Calculated properties

HfCo2Al5 (I4/mmm) by DFT (r2SCAN) => energy above hull 14 meV/atom, cohesive energy 4.70 eV/atom, states at Fermi level 0.37 per eV per atom, unenhanced Sommerfeld coefficient 6.88 mJ/(mol K²), density 6.33 g/cm³, formation energy with spin-orbit coupling -0.476 eV/atom
Zn4Ag (Immm, #71) by DFT (r2SCAN) => energy above hull 37 meV/atom, cohesive energy 1.75 eV/atom, states at Fermi level 0.24 per eV per atom, unenhanced Sommerfeld coefficient 2.80 mJ/(mol K²), density 8.29 g/cm³
Ag8SrTe6 (R-3, #148) by r2SCAN+rVV10 => energy above hull 70 meV/atom, cohesive energy 3.09 eV/atom, states at Fermi level 0.59 per eV per atom, unenhanced Sommerfeld coefficient 20.8 mJ/(mol K²), density 7.15 g/cm³, formation energy with spin-orbit coupling -0.268 eV/atom
GaCa3Ge3 (Imm2, #44) by DFT (r2SCAN) => energy above hull 33 meV/atom, cohesive energy 3.63 eV/atom, states at Fermi level 0.35 per eV per atom, unenhanced Sommerfeld coefficient 5.81 mJ/(mol K²), density 4.06 g/cm³
Pt2RhNi (I4/mmm, #139) by DFT (r2SCAN) => energy above hull 24 meV/atom, cohesive energy 5.43 eV/atom, states at Fermi level 1.14 per eV per atom, unenhanced Sommerfeld coefficient 10.72 mJ/(mol K²), density 16.43 g/cm³, formation energy with spin-orbit coupling -0.068 eV/atom
AlMo2V3 (P4/mmm, #123) by DFT (r2SCAN) => energy above hull 43 meV/atom, cohesive energy 5.00 eV/atom, states at Fermi level 0.65 per eV per atom, unenhanced Sommerfeld coefficient 9.24 mJ/(mol K²), density 7.11 g/cm³
UYK2S4 (P2/m, #10) by r2SCAN+rVV10 => energy above hull 8 meV/atom, cohesive energy 5.05 eV/atom, states at Fermi level 0.10 per eV per atom, unenhanced Sommerfeld coefficient 1.84 mJ/(mol K²), density 4.24 g/cm³, formation energy with spin-orbit coupling -1.974 eV/atom
Cr2NbB2 (I4/mmm, #139) by DFT (r2SCAN) => energy above hull 133 meV/atom, cohesive energy 5.55 eV/atom, states at Fermi level 0.43 per eV per atom, unenhanced Sommerfeld coefficient 5.10 mJ/(mol K²), density 7.10 g/cm³
GaZnTi2 (P4/mmm, #123) by DFT (r2SCAN) => energy above hull 11 meV/atom, cohesive energy 3.84 eV/atom, states at Fermi level 0.29 per eV per atom, unenhanced Sommerfeld coefficient 2.72 mJ/(mol K²), density 6.17 g/cm³
Zr3CrS8 (R-3m, #166) by r2SCAN+rVV10 => energy above hull 114 meV/atom, cohesive energy 5.33 eV/atom, states at Fermi level 0.54 per eV per atom, unenhanced Sommerfeld coefficient 15.4 mJ/(mol K²), density 3.67 g/cm³
Ti6Sb2P (P-62m, #189) by DFT (r2SCAN) => energy above hull 0.0 meV/atom, cohesive energy 4.84 eV/atom, states at Fermi level 0.90 per eV per atom, unenhanced Sommerfeld coefficient 19.08 mJ/(mol K²), density 5.96 g/cm³, formation energy with spin-orbit coupling -0.776 eV/atom
Zn2Pt2Sr (I4/mmm, #139) by DFT (r2SCAN) => energy above hull 14 meV/atom, cohesive energy 3.97 eV/atom, states at Fermi level 0.32 per eV per atom, unenhanced Sommerfeld coefficient 3.80 mJ/(mol K²), density 10.25 g/cm³, formation energy with spin-orbit coupling -0.713 eV/atom
AuCu3Pd4 (Pmma, #51) by DFT (r2SCAN) => energy above hull 36 meV/atom, cohesive energy 4.02 eV/atom, states at Fermi level 0.52 per eV per atom, unenhanced Sommerfeld coefficient 9.76 mJ/(mol K²), density 11.97 g/cm³, formation energy with spin-orbit coupling -0.090 eV/atom
Ir3Ca3Si8 (F-43m, #216) by DFT (r2SCAN) => energy above hull 98 meV/atom, cohesive energy 5.25 eV/atom, states at Fermi level 0.30 per eV per atom, unenhanced Sommerfeld coefficient 9.8 mJ/(mol K²), density 6.20 g/cm³, formation energy with spin-orbit coupling -0.605 eV/atom
Ag3Pd2 (P4/mmm, #123) by DFT (r2SCAN) => energy above hull 39 meV/atom, cohesive energy 3.40 eV/atom, states at Fermi level 0.22 per eV per atom, unenhanced Sommerfeld coefficient 2.60 mJ/(mol K²), density 10.89 g/cm³
Mo4V3Ti4 (C2/m, #12) by DFT (r2SCAN) => energy above hull 40 meV/atom, cohesive energy 5.09 eV/atom, states at Fermi level 0.93 per eV per atom, unenhanced Sommerfeld coefficient 24.2 mJ/(mol K²), density 7.15 g/cm³
AlZnCuMg3Y3 (P-6, #174) by DFT (r2SCAN) => energy above hull 3 meV/atom, cohesive energy 3.24 eV/atom, states at Fermi level 0.59 per eV per atom, unenhanced Sommerfeld coefficient 12.51 mJ/(mol K²), density 4.05 g/cm³
Cu6Pd5Mn (Immm, #71) by DFT (r2SCAN) => energy above hull 44 meV/atom, cohesive energy 4.09 eV/atom, states at Fermi level 0.29 per eV per atom, unenhanced Sommerfeld coefficient 8.3 mJ/(mol K²), density 10.1 g/cm³
Y4SiAsSe2 (P2/m, #10) by DFT (r2SCAN) => energy above hull 2 meV/atom, cohesive energy 5.41 eV/atom, states at Fermi level 0.22 per eV per atom, unenhanced Sommerfeld coefficient 4.16 mJ/(mol K²), density 5.19 g/cm³
PtCoLa4 (C2/c, #15) by DFT (r2SCAN) => energy above hull 72 meV/atom, cohesive energy 4.78 eV/atom, states at Fermi level 0.92 per eV per atom, unenhanced Sommerfeld coefficient 13.02 mJ/(mol K²), density 7.54 g/cm³, formation energy with spin-orbit coupling -0.419 eV/atom
SnLa2Ge (P2_1/m, #11) by DFT (r2SCAN) => energy above hull 23 meV/atom, cohesive energy 4.66 eV/atom, states at Fermi level 0.72 per eV per atom, unenhanced Sommerfeld coefficient 6.80 mJ/(mol K²), density 6.56 g/cm³, formation energy with spin-orbit coupling -0.910 eV/atom
Ga4Au3Ba2Ge (P-4m2, #115) by DFT (r2SCAN) => energy above hull 16 meV/atom, cohesive energy 3.55 eV/atom, states at Fermi level 0.50 per eV per atom, unenhanced Sommerfeld coefficient 11.8 mJ/(mol K²), density 8.89 g/cm³, formation energy with spin-orbit coupling -0.601 eV/atom
EuHf2N3 (P-3m1) by DFT (r2SCAN) => energy above hull 0.0 meV/atom, cohesive energy 6.71 eV/atom, states at Fermi level 0.25 per eV per atom, unenhanced Sommerfeld coefficient 3.54 mJ/(mol K²), density 11.76 g/cm³, formation energy with spin-orbit coupling -1.833 eV/atom
Pt6Rh2Ni3 (P-1, #2) by DFT (r2SCAN) => energy above hull 49 meV/atom, cohesive energy 5.41 eV/atom, states at Fermi level 0.91 per eV per atom, unenhanced Sommerfeld coefficient 23.5 mJ/(mol K²), density 16.74 g/cm³, formation energy with spin-orbit coupling -0.049 eV/atom